According to r²SCAN, the Na-Zn compound Na₄Zn (I4/mmm) has a volume of the unit cell (Z = 2) of 310.6 Å³.

At the PBEsol level, Ti₃SiO₈ (P4̄m2) shows a volume of the unit cell (12 atoms) of 267.9 Å³.

At the r²SCAN level, Mn4Te3Se (I-42m) shows a volume of the unit cell of 473.9 Å³, a number of formula units Z of 2 and a volume per atom of 29.62 Å³.

At the PBEsol level, Cd₄SSeTe₂ (I4̄2m) shows a volume of the unit cell of 478.2 Å³ and a number of formula units Z of 2.

At the r2SCAN+U level, BaMn4O5 (Immm) shows a volume of the unit cell of 257.0 Å³ and a number of atoms in the cell of 20.

According to LDA, the cadmium zinc sulfide Cd₃Zn₄S₇ (R3m) has a volume of the unit cell (hexagonal axes, Z = 3) of 882.1 Å³.

At the vdW-DF-cx level, the Ta-Ag compound Ta₂Ag (Fmmm) shows a volume of the unit cell (Z = 4) of 208.1 Å³ and a volume per atom of 17.34 Å³.

At the PBEsol level, the Ag-Pt-Cu compound AgPtCu₄ (F4̄3m) shows a volume of the unit cell of 307.1 Å³ and a number of formula units Z of 4.

At the r²SCAN level, Zn2Cd2SeTe3 (C2) shows a volume of the unit cell (16 atoms) of 481.5 Å³ and a volume per atom of 30.09 Å³.

At the r2SCAN+SOC level, AcAlTe2 (P21/m) shows a volume of the unit cell (8 atoms) of 254.1 Å³.

According to r²SCAN, Yb5Ag3 (I4/mcm) has a volume of the unit cell of 870.7 Å³ and a number of atoms in the cell of 32.

According to r²SCAN, CaSiF₆ (calcium fluorosilicate) (Fm3̄m) has a volume of the unit cell of 486.9 Å³ and a number of formula units Z of 4.